First-principles data

When RbTl3I4 in Cmmm is calculated with AM05, the unit cell volume (16 atoms) is 722.0 Å³.
When W2Mo3 in R-3m is calculated with r2SCAN, the volume of the conventional unit cell (hexagonal axes) is 236.1 Å³ and the number of formula units Z is 3.